Calculated properties

C14H18N4O3 (P-1) was studied in r2SCAN+rVV10, where its electron mass (at 2° from a) equals 1.9 m_e and its electron mass (at 9° from [111]) equals 16 m_e. EuAl2O(BO3)2 (R32) was studied in DFT-r2SCAN, where its electron mass (in the ab plane) equals 0.58 m_e and its electron mass (along c) equals 0.51 m_e. Within r2SCAN+rVV10, C10H16N8O3 (I41) is found to have an electron mass (in the ab plane) of 23 m_e and an electron mass (along c) of 21 m_e. CeP2Se6 (P42/m) was studied in r2SCAN+rVV10, where its electron mass (along c) equals 14 m_e. Rb2Sb4S7 (P-1) was studied in r2SCAN+rVV10, where its electron mass (at 10° from [10−1]) equals 0.51 m_e, its electron mass (at 16° from [1−11]) equals 4.8 m_e and its electron mass (at 17° from b) equals 6.6 m_e. Within r2SCAN+rVV10, C5H6OS2 (Pna21) is found to have an electron mass (along a) of 4.8 m_e, an electron mass (along c) of 6.0 m_e and an electron mass (along b) of 22 m_e. CsCuTe (C2/m) was studied in r2SCAN+rVV10, where its electron mass (along b) equals 0.35 m_e, its electron mass (at 21° from the normal to the ab plane) equals 0.41 m_e and its electron mass (along [10−1]) equals 0.82 m_e. Within r2SCAN+rVV10, CsRb2TlCl4 (P2/m) is found to have an electron mass (along b) of 0.51 m_e, an electron mass (at 11° from [101]) of 0.72 m_e and an electron mass (at 12° from [10−1]) of 1.4 m_e. Sr2BiF (Cmce) was studied in r2SCAN+rVV10, where its electron mass (along c) equals 0.14 m_e, its electron mass (along a) equals 0.15 m_e and its electron mass (along b) equals 0.26 m_e. Within DFT-r2SCAN, Cu2CdGeTe2S2 (Fmm2) is found to have an electron mass (along a) of 0.19 m_e, an electron mass (along b) of 0.19 m_e and an electron mass (along c) of 0.23 m_e. Within r2SCAN+rVV10, Na2Cu2NpTe4 (P-1) is found to have an electron mass (at 4° from b) of 2.2 m_e, an electron mass (at 23° from the normal to the ab plane) of 6.3 m_e and an electron mass (at 25° from a) of 17 m_e. TiTaSbO6 (P-31c) was studied in DFT-r2SCAN, where its electron mass (in the ab plane) equals 1.2 m_e and its electron mass (along c) equals 0.67 m_e. Within DFT-r2SCAN, Cu3P11 (Cm) is found to have an electron mass (at 11° from a) of 0.48 m_e, an electron mass (at 11° from the normal to the ab plane) of 0.53 m_e and an electron mass (along b) of 1.3 m_e. Within r2SCAN+U, CoCO3 (R-3c) is found to have an electron mass (in the ab plane) of 2.9 m_e and an electron mass (along c) of 4.2 m_e. Ba5Sc6O14 (Cmc21) was studied in DFT-r2SCAN, where its electron mass (along b) equals 0.49 m_e, its electron mass (along c) equals 0.56 m_e and its electron mass (along a) equals 0.57 m_e. Within DFT-r2SCAN, Cs4Mo5O15(P2O7) (C2221) is found to have an electron mass (along c) of 8.6 m_e, an electron mass (along a) of 15 m_e and an electron mass (along b) of 24 m_e. PrBO3 (Pnma) was studied in DFT-r2SCAN, where its electron mass (along a) equals 1.1 m_e, its electron mass (along b) equals 2.0 m_e and its electron mass (along c) equals 6.0 m_e. Within r2SCAN+rVV10, C12H10N2O4SZn (C2/c) is found to have an electron mass (at 18° from [10−1]) of 3.5 m_e and an electron mass (at 34° from the normal to the bc plane) of 16 m_e. Within r2SCAN+rVV10, RbMg2TlBi2 (P4mm) is found to have an electron mass (in the ab plane) of 1.1 m_e and an electron mass (along c) of 0.15 m_e. Within DFT-r2SCAN, CuSeO4 (C2/c) is found to have an electron mass (at 5° from [10−1]) of 6.4 m_e, an electron mass (along b) of 7.3 m_e and an electron mass (at 7° from [101]) of 10 m_e. Within DFT-r2SCAN, kyawthuite (BiSbO4) is found to have an electron mass (at 5° from the normal to the ab plane) of 0.45 m_e, an electron mass (along b) of 0.65 m_e and an electron mass (at 5° from a) of 4.3 m_e. Within r2SCAN+rVV10, C7H5Cl2NO2 (P212121) is found to have an electron mass (along b) of 3.4 m_e and an electron mass (along a) of 22 m_e. HgV2(P2O7)2 (P-1) was studied in r2SCAN+U, where its electron mass (at 17° from the normal to the ac plane) equals 1.1 m_e, its electron mass (at 20° from a) equals 2.5 m_e and its electron mass (at 13° from the normal to the ab plane) equals 4.0 m_e. U2O2IBr (P4mm) was studied in r2SCAN+rVV10, where its electron mass (in the ab plane) equals 3.4 m_e and its electron mass (along c) equals 6.6 m_e. Lu2Co(SO4)2(TeO3)2 (P-1) was studied in r2SCAN+U, where its electron mass (at 4° from a) equals 5.0 m_e and its electron mass (at 11° from [111]) equals 47 m_e. Within DFT-r2SCAN, Tl2PtNp3O12 (R-3m) is found to have an electron mass (in the ab plane) of 3.1 m_e and an electron mass (along c) of 1.4 m_e. NaAlSbH (R-3m) was studied in DFT-r2SCAN, where its electron mass (in the ab plane) equals 0.23 m_e and its electron mass (along c) equals 0.65 m_e. Within r2SCAN+rVV10, La7PdCl12 (P-1) is found to have an electron mass (at 8° from [111]) of 1.3 m_e, an electron mass (at 19° from [1−10]) of 3.8 m_e and an electron mass (at 23° from [11−1]) of 8.0 m_e. Within r2SCAN+rVV10, RbTlMgBr6 (P312) is found to have an electron mass (in the ab plane) of 0.79 m_e and an electron mass (along c) of 0.99 m_e. GaCrF5 (Immm) was studied in r2SCAN+U, where its electron mass (along a) equals 1.5 m_e, its electron mass (along b) equals 1.5 m_e and its electron mass (along c) equals 1.6 m_e. Within DFT-r2SCAN, marcasite-type OsSb2 is found to have an electron mass (along a) of 0.51 m_e, an electron mass (along c) of 0.55 m_e and an electron mass (along b) of 1.6 m_e. Within r2SCAN+rVV10, PSF3 (P21/c) is found to have an electron mass (along b) of 0.52 m_e, an electron mass (at 4° from [101]) of 0.59 m_e and an electron mass (at 3° from [10−1]) of 0.68 m_e.